Simulation summary

| compound | symmetry | functional | remark | energy relative to the composition-weighted average of Hf2ZrCN2 and Mo2ZrCN2 in their I4/mmm forms [meV atom⁻¹] |
|---|---|---|---|---|
| HfMoZrCN2 | Cmcm, No. 63 | DFT-PBEsol | doubtful: the cell and its end members may not have kept one structure | -0.379 |